Simulation summary

Q: What does AM05 give for tetragonal NiRhCaSi2 (space group I-4m2) (uniaxial [110] strain of +2.4%)?
A: The volume per atom is 16 Å³ per atom.

Q: What does r2SCAN+rVV10 give for trigonal Cr2S3Se (space group P3m1) (+0.5% (0001) biaxial strain)?
A: The volume per atom is 17 Å³ per atom.